DFT results

Q: What does r2SCAN+U give for monoclinic NiP₅O₁₄ (space group #14)?
A: The spacing between the uppermost valence band and the next one of like spin is 0.00 eV and the magnitude of the VBM offset between spin channels is 0.06 eV.

Task: estimate the r2SCAN+U result for NaTiO2 (space group C2/m).
Answer: spacing between the uppermost valence band and the next one of like spin 0.00 eV